Task: estimate the r2SCAN meta-GGA result for LiCa4B3N6 [Im-3m].
Answer: max. polar LO freq. 1795 cm^-1

Q: What does r2SCAN and r2SCAN+rVV10 give for cubic Ca3AsBr3 [No. 221]?
A: The max. polar LO freq. is 259 cm^-1.